First-principles data

formula  space group  method  remark  net moment per formula unit [μB]
VSnSe4  #10  DFT-LDA  -  0.00
Rb2Ti2C9S4  #164  r2SCAN meta-GGA  the magnetic order is undecided  1.57
Ti2CoGa3  #194  r2SCAN meta-GGA  -  2.73
FeAsO4  #20  r2SCAN+U  -  0.00
V4FeCo3Pt2Ni6  #5  r2SCAN meta-GGA  another spin order may be lower  12.32
AlV3O6  #5  r2SCAN+U  -  2.0
CrFeSb4  #10  r2SCAN+rVV10  other calculations of this phase find no net moment  4.00
CrMnNi6  #123  PBEsol+SOC  -  5.69